First-principles data

AsBaLi (P-6m2); HSE06+SOC; intrinsic thermopower at 900 K: -86 uV/K
Ba5AuZn4 (P4/mmm); DFT-r2SCAN; elastic constant C11: 43.9 GPa; elastic constant C12: 16.0 GPa; elastic constant C13: 15.0 GPa; elastic constant C33: 43.1 GPa; elastic constant C44: 15.5 GPa; elastic constant C66: 17.0 GPa
O15P4SiY2 (P21212); DFT-r2SCAN (remark: signs depend on the cell's orientation); electronic contribution to the electro-optic coefficient r41: -0.12 pm/V; electronic contribution to the electro-optic coefficient r52: -0.13 pm/V; electronic contribution to the electro-optic coefficient r63: -0.13 pm/V
ScSe2 (P-1); r²SCAN+rVV10 and r²SCAN; conduction-band Fröhlich electron–phonon coupling constant: 0.932; electron polaron binding energy: 30 meV; electron-polaron mass m_pol: 0.58 mₑ; hole–LO-phonon Fröhlich coupling αh: 0.932; hole-polaron binding energy Eb: 31 meV; hole polaron effective mass: 0.55 mₑ
BiF6K2Na (P21/c); r²SCAN+SOC; valence-band spin splitting: 0.00 meV; linear spin-splitting coefficient for holes: 0.00 eV Å; conduction-band spin splitting: 0.00 meV; spin-splitting strength α in the conduction band: 0.00 eV Å
In4S3SeTe2 (R3m); HISS; calculated bandgap: 0.00 eV
O6PbSr2Ti (P21/c); DFT-r2SCAN; calculated density: 6.59 g/cm³; E_compound − E_competing phases: 33 meV atom⁻¹; E_coh per atom: 5.47 eV/atom
NaCdAs (Pnma), self-trapped hole; DFT-r2SCAN (remark: no self-trapped carrier was found); self-trapping energy: 0.00 eV
Co7NiSi16 (Fm-3m), (111) surface, 4 Si termination above Co3Ni; DFT-r2SCAN; work function φ: 5.18 eV
Fe2GaTi3 (P4/mmm); DFT-r2SCAN; distance between the nearest titanium and iron atoms: 2.55 angstrom; distance between the nearest titanium and gallium atoms: 2.73 angstrom
elpasolite AlH6LiNa2, free holes; r²SCAN+SOC; Seebeck coefficient at 600 K and a carrier concentration of 1e+18 cm⁻³: 658 uV/K; Seebeck coefficient at 600 K and a carrier concentration of 1e+19 cm⁻³: 460 uV/K; Seebeck coefficient at 600 K and a carrier concentration of 1e+20 cm⁻³: 266 uV/K; Seebeck coefficient at 600 K and a carrier concentration of 1e+21 cm⁻³: 104 uV/K
NiO3Sn (R-3), under uniaxial strain of -0.75% in the [11-20] direction; PET-OMat-S (machine-learned potential); average volume per atom: 11.5 Å³/atom
Bi3SbTe6 (R-3m), Bi 4f XPS peak, reference: bismuth, in space group 166; DFT-r2SCAN; BE relative to the VBM: 157.62 eV; core-electron binding energy shift (ΔCEBE): 0.62 eV; core-level shift excluding final-state screening: 0.53 eV; final-state contribution to the core-level shift: 0.09 eV
Ge7Si25 (P1); DFT-r2SCAN; shear modulus: 66.4 GPa; elastic modulus: 160 GPa; Poisson's ratio σ: 0.21; calculated density: 3.04 g/cm³; bulk modulus B: 91.5 GPa; universal elastic anisotropy (AU): 0.24
Pt3YZn2 (P6/mmm); DFT-r2SCAN; bulk modulus: 165 GPa
SrMg2F6 (P-31m), (11-20) surface, 10.5 Å film; HSE12; valence band maximum below the vacuum level: 10.37 eV
K3NaO8W2 (C2/c); DFT-r2SCAN; formation energy from the elements: -2.37 eV/atom
Ca3Ga2GeSi (Imm2); DFT-r2SCAN; Drude plasma frequency: 2.73 eV; rms Fermi velocity ⟨v_F²⟩^(1/2): 5.41 ×10⁵ m/s; product of electrical resistivity ρ and carrier mean free path λ: 36.6 ×10⁻¹⁶ Ω m²; lowest plasma frequency ωp: 1.25 eV; maximum Drude plasma frequency: 3.32 eV; ρ × λ (best axis): 22.5 ×10⁻¹⁶ Ω m²
Cu3Ho2RbS5 (Cmcm); DFT-r2SCAN; density of states effective mass for electrons: 0.91 mₑ; effective conduction band density of states (300 K): 2.2e+19 per cm³; splitting between the lowest and second-lowest conduction bands: 0.00 eV; effective mass (holes): 1.3 mₑ; effective hole mass for density of states calculations: 1.5 mₑ; valence band effective density of states Nv at 300 K: 4.7e+19 per cm³
Cu3Sn (P63/mmc), isolated S solute atom; DFT-r2SCAN (remark: it replaces Sn; with a chemical potential of 0.0 eV for the replaced atom); enthalpy of solution from the pure element: 0.62 eV
BaPd6As4 (P-6m2); DFT-r2SCAN; CIELAB lightness L*: 73; colour parameter a*: 6; b* coordinate in CIELAB colour space: 4; C*ab: 7
Co5Ir5W2 (Pmmm), (1,1) superlattice; DFT-r2SCAN; calculated bandgap: 0.00 eV
Heusler Co2MnSi (Fm-3m); DFT-r2SCAN; n(Co 3d) per atom summed over filled states: 8.0; occupied Co 3d band centre relative to EF: -2.21 eV; n(Mn 3d) per atom summed over filled states: 5.8; occupied Mn 3d band centre relative to EF: -2.50 eV; n(Si 3p) per atom summed over filled states: 3.2; occupied Si 3p band centre relative to EF: -4.77 eV
Pu3Rb3Se8Sn (R-3m); r²SCAN+rVV10; distance between the nearest tin and selenium atoms: 2.80 angstrom; distance between the nearest plutonium and selenium atoms: 2.91 angstrom; distance between the nearest rubidium and selenium atoms: 3.42 angstrom
B12BrH12Rb3 (R-3m), free holes; HSE06+SOC; Seebeck coefficient at 900 K and a carrier concentration of 1e+18 cm⁻³: 788 uV/K; Seebeck coefficient at 900 K and a carrier concentration of 1e+19 cm⁻³: 590 uV/K; Seebeck coefficient at 900 K and a carrier concentration of 1e+20 cm⁻³: 391 uV/K; Seebeck coefficient at 900 K and a carrier concentration of 1e+21 cm⁻³: 190 uV/K
C2/m Lu2Si2O7(010) on C2/m Y2Si2O7(010), lattice match 2; r²SCAN+rVV10; work of separation W_sep: 3.30 J m⁻²; d_min (film–substrate): 2.18 angstrom; interfacial dipole energy: 0.358 eV
GeO2RbSTl (P-1); DFT-r2SCAN; density of states effective mass for electrons: 3.2 mₑ; effective conduction band density of states (300 K): 1.5e+20 per cm³; splitting between the lowest and second-lowest conduction bands: 0.28 eV; effective mass (holes): 0.70 mₑ; effective hole mass for density of states calculations: 3.0 mₑ; valence band effective density of states Nv at 300 K: 1.3e+20 per cm³
CuPdO2 (Pmna); r²SCAN+U; maximum integrated spin magnetization within an atomic sphere: 0.64 μB; ΔE (lowest non-altermagnetic order minus lowest altermagnetic order): -5.4 meV per magnetic atom
K2Ni2O6Te (C2/m); r²SCAN+U; splitting between the top valence band and the next same-spin band: 0.00 eV
CHf3N3Nb (P4/mmm); DFT-r2SCAN; phonon-limited in-plane resistivity ρab at 300 K: 20.58 uOhm cm; phonon-limited electrical resistivity ρc at 300 K: 46.51 uOhm cm; e-ph coupling constant: 1.072; electron mean free path λ (300 K): 3.324 nm
K2O5Si2 (Cc); vdW-DF-cx; calculated bandgap: 4.57 eV
baddeleyite-type HfO2, complex of oxygen-site nitrogen and hafnium-site tantalum (N_O–Ta_Hf); DFT-r2SCAN (remark: N_O–Ta_Hf(+6) has rearranged away from the named sites; N_O–Ta_Hf(+6) may not be converged; the host may rearrange around N_O–Ta_Hf(+5)); trap level Et − Ev (6+/5+): -0.44 eV